DFT results

monoclinic GeTa2Te4 [P21/c, monoclinic] by hybrid DFT (HSE06) -> calculated bandgap energy 0.1 eV
orthorhombic VMo3B4 (vanadium molybdenum boride) [Cmc21, orthorhombic], Cmc21 chemical order, 50% hetero-pairs by PET-OMAD-S (machine-learned potential) -> formation enthalpy -0.6 eV per atom